Computed values

* La4Ni3RuSi4 (space group P-4m2): r2SCAN distance to the convex hull 40 meV/atom, cohesive energy of the solid 5.30 eV per atom, D(EF) 0.60 per eV per atom, γ_band 16.9 mJ/(mol K²), volumetric mass density 6.37 g cm⁻³
* YMg9Cu3 (space group C2/m): r2SCAN distance to the convex hull 38 meV/atom, cohesive energy of the solid 2.46 eV per atom, D(EF) 0.53 per eV per atom, γ_band 16.4 mJ/(mol K²), volumetric mass density 3.24 g cm⁻³
* La3PtCu3 (space group Imm2): r2SCAN distance to the convex hull 58 meV/atom, cohesive energy of the solid 4.61 eV per atom, D(EF) 0.83 per eV per atom, γ_band 13.79 mJ/(mol K²), volumetric mass density 7.97 g cm⁻³, heat of formation with spin-orbit effects included -0.440 eV per atom
* TaNbPt2 (space group Cmmm): r2SCAN distance to the convex hull 8 meV/atom, cohesive energy of the solid 7.14 eV per atom, D(EF) 0.54 per eV per atom, γ_band 5.04 mJ/(mol K²), volumetric mass density 17.08 g cm⁻³, heat of formation with spin-orbit effects included -0.699 eV per atom